Computed values

At the PET-MAD-S 1.6 (machine-learned potential) level, Cd6S2Te3Se (space group Cm, no. 8) shows a volume of the conventional unit cell of 736.1 Å³ and a number of formula units Z of 2.

At the LDA level, NbW6Al (space group R-3m, no. 166) shows a volume of the conventional unit cell (hexagonal axes) of 371.7 Å³, a number of formula units Z of 3 and a volume per atom of 15.49 Å³.

At the r²SCAN level, CaCoGe3 (space group I4mm, no. 107) shows a volume of the conventional unit cell (10 atoms) of 178.2 Å³.

At the r²SCAN level, V2TcSi (space group F-43m) shows a volume of the conventional unit cell of 212.2 Å³, a number of formula units Z of 4 and a volume per atom of 13.26 Å³.